DFT results

Task: estimate the MS2 result for γ-titanium aluminide.
Answer: unit cell volume (Z = 1) 32.05 Å³

Q: What does r2SCAN+rVV10 give for Cd4MnTe5 [I-4]?
A: The unit cell volume (20 atoms) is 678.2 Å³.